monoclinic CaLa3Mn4O12 (space group #6); r²SCAN+U; product of resistivity and electron mean free path along the least favourable axis 38.5 ×10⁻¹⁶ Ω m²; current spin polarization 100 %
rhombohedral SrFe12B6 (space group #166); r²SCAN; product of resistivity and electron mean free path along the least favourable axis 17.9 ×10⁻¹⁶ Ω m²; current spin polarization 56 %
Mg2Bi (space group P4/nmm); r²SCAN+rVV10; product of resistivity and electron mean free path along the least favourable axis 20.7 ×10⁻¹⁶ Ω m²
monoclinic Zr3Ga3Al (space group #12); r²SCAN; product of resistivity and electron mean free path along the least favourable axis 31.7 ×10⁻¹⁶ Ω m²
orthorhombic Y2RuRhZn (space group #44); r²SCAN; product of resistivity and electron mean free path along the least favourable axis 19.8 ×10⁻¹⁶ Ω m²
orthorhombic CaNi5In7 (space group #44); r²SCAN; product of resistivity and electron mean free path along the least favourable axis 20.9 ×10⁻¹⁶ Ω m²
monoclinic CdBiSb (space group #12); r²SCAN+rVV10; product of resistivity and electron mean free path along the least favourable axis 14.4 ×10⁻¹⁶ Ω m²
tetragonal GdTcSi (space group #129); r²SCAN; product of resistivity and electron mean free path along the least favourable axis 495 ×10⁻¹⁶ Ω m²
rhombohedral CuSn2SeS3 (space group #166); r²SCAN; product of resistivity and electron mean free path along the least favourable axis 29.9 ×10⁻¹⁶ Ω m²
orthorhombic CaLaPtAg (space group #38); r²SCAN; product of resistivity and electron mean free path along the least favourable axis 22.3 ×10⁻¹⁶ Ω m²
monoclinic Pd8InSn2 (space group #12); r²SCAN; product of resistivity and electron mean free path along the least favourable axis 12.5 ×10⁻¹⁶ Ω m²
tetragonal NiIr3 (space group #123); r²SCAN; product of resistivity and electron mean free path along the least favourable axis 5.91 ×10⁻¹⁶ Ω m²; current spin polarization -13 %
Ti2Ni9Si (space group P4/mmm); r²SCAN; product of resistivity and electron mean free path along the least favourable axis 109 ×10⁻¹⁶ Ω m²
tetragonal Rh2PtCu (space group #119); r²SCAN; product of resistivity and electron mean free path along the least favourable axis 15.3 ×10⁻¹⁶ Ω m²
tetragonal La3ZnAl2 (space group #123); r²SCAN; product of resistivity and electron mean free path along the least favourable axis 24.4 ×10⁻¹⁶ Ω m²
tetragonal LiRhP (space group #129); r²SCAN; product of resistivity and electron mean free path along the least favourable axis 39.8 ×10⁻¹⁶ Ω m²
BaCa4Zn5 (space group P4/mmm); r²SCAN; product of resistivity and electron mean free path along the least favourable axis 26.9 ×10⁻¹⁶ Ω m²
hexagonal ScPtP (space group #189); r²SCAN; product of resistivity and electron mean free path along the least favourable axis 94.2 ×10⁻¹⁶ Ω m²
trigonal V3Ni4Ga2 (space group #164); r²SCAN; product of resistivity and electron mean free path along the least favourable axis 57.0 ×10⁻¹⁶ Ω m²
Ca3MgGa (space group Cmcm); r²SCAN; product of resistivity and electron mean free path along the least favourable axis 22.7 ×10⁻¹⁶ Ω m²
tetragonal Sr4Mg3Ga (space group #123); r²SCAN; product of resistivity and electron mean free path along the least favourable axis 22.9 ×10⁻¹⁶ Ω m²
tetragonal V5Cr4Mn (space group #123); r²SCAN; product of resistivity and electron mean free path along the least favourable axis 13.8 ×10⁻¹⁶ Ω m²; current spin polarization -34 %
Ba6As2PO (space group P21/c); r²SCAN+rVV10; product of resistivity and electron mean free path along the least favourable axis 251 ×10⁻¹⁶ Ω m²; current spin polarization 79 %
orthorhombic GdMnB4 (space group #55); r²SCAN; product of resistivity and electron mean free path along the least favourable axis 40.5 ×10⁻¹⁶ Ω m²; current spin polarization 2 %
tetragonal Pt7SnSb2 (space group #139); r²SCAN; product of resistivity and electron mean free path along the least favourable axis 29.0 ×10⁻¹⁶ Ω m²
Sc2ZrCu3Al3 (space group Amm2); r²SCAN; product of resistivity and electron mean free path along the least favourable axis 33.0 ×10⁻¹⁶ Ω m²
Pd4Pt2Bi (space group C2/m); r²SCAN; product of resistivity and electron mean free path along the least favourable axis 13.1 ×10⁻¹⁶ Ω m²
tetragonal Y8Si5As (space group #82); r²SCAN; product of resistivity and electron mean free path along the least favourable axis 37.2 ×10⁻¹⁶ Ω m²
Sc3Au2Hg3 (space group P-62m); r²SCAN; product of resistivity and electron mean free path along the least favourable axis 17.8 ×10⁻¹⁶ Ω m²
tetragonal Ag2Ga2Sn (space group #127); r²SCAN; product of resistivity and electron mean free path along the least favourable axis 13.3 ×10⁻¹⁶ Ω m²
Dy2Mo3Si4 (space group P21/c); r²SCAN; product of resistivity and electron mean free path along the least favourable axis 60.0 ×10⁻¹⁶ Ω m²
rhombohedral Y4Ag3Ga (space group #166); r²SCAN; product of resistivity and electron mean free path along the least favourable axis 16.0 ×10⁻¹⁶ Ω m²